DFT results

Within PBEsol, MgLaSn in P4/nmm is found to have a conventional cell volume (Z = 2) of 165.0 Å³.
BeB₂C₂ in Pmmn was studied in HSE06, where its conventional cell volume equals 154.4 Å³, its number of formula units Z equals 4 and its volume per atom equals 7.720 Å³.
Within r²SCAN, Cs₂LiIrCl₆ in Fm3̄m is found to have a conventional cell volume (Z = 4) of 1037 Å³.
Within PET-MAD-S 1.6 (machine-learned potential), Sc3AlGaN5 in Imm2 is found to have a conventional cell volume (20 atoms) of 208.4 Å³.
Au₂GaS₃ in Cc was studied in PBEsol, where its conventional cell volume (Z = 4) equals 501.3 Å³.
LiZn2GaO4 in I-42m was studied in r²SCAN, where its conventional cell volume equals 181.3 Å³ and its number of atoms in the cell equals 16.
Li₃LuBr₆ in R3 was studied in r²SCAN, where its conventional cell volume (hexagonal axes) equals 767.8 Å³ and its number of atoms in the cell equals 30.
MgSc3Cu2 in P4/mmm was studied in OFR2, where its conventional cell volume equals 112.9 Å³, its number of formula units Z equals 1 and its volume per atom equals 18.82 Å³.
Within CHGNet 0.3.0 (machine-learned potential), L12 LaPd₃ in Pm3̄m is found to have a conventional cell volume of 75.75 Å³, a number of atoms in the cell of 4 and a volume per atom of 18.94 Å³.
YPt2Al3 in P6/mmm was studied in PBE, where its conventional cell volume (6 atoms) equals 106.4 Å³.
Within HSE06, Nd₂O₂S (neodymium oxysulfide) in P3̄m1 is found to have a conventional cell volume (Z = 1) of 92.70 Å³.
Within PBEsol, Al₇InP₄As₂Sb₂ in Cm is found to have a conventional cell volume of 758.6 Å³, a number of formula units Z of 2 and a volume per atom of 23.71 Å³.
Hg₂CdSeTe₂ in Cm was studied in r2SCAN+rVV10, where its conventional cell volume (Z = 2) equals 391.9 Å³.
Within HSE06, Al₂OSe₂ in Imm2 is found to have a conventional cell volume (Z = 2) of 234.1 Å³.
Within HSE06, TiFeIrGa in F4̄3m is found to have a conventional cell volume (Z = 4) of 211.0 Å³.
Within r²SCAN, CaV4O11 in C2/m is found to have a conventional cell volume (Z = 2) of 490.9 Å³ and a volume per atom of 15.34 Å³.